{"formula": "Cs2K2HgBi2", "sg": "R-3m", "xc": "HSE06", "computed lowest direct bandgap [eV]": 1.18, "computed band-gap energy (incl. SOC) [eV]": 0.69, "computed direct gap E_g,dir with spin-orbit coupling included [eV]": 0.72}
{"formula": "KNa2InCl6", "sg": "R3", "xc": "r²SCAN+rVV10", "computed lowest direct bandgap [eV]": 4.49}
{"formula": "Mg3Al2Se6", "sg": "R3", "xc": "HSE06", "computed lowest direct bandgap [eV]": 3.19}
{"formula": "Ca2P2S6", "sg": "R-3", "xc": "HSE06", "computed lowest direct bandgap [eV]": 3.86, "computed band-gap energy (incl. SOC) [eV]": 3.78}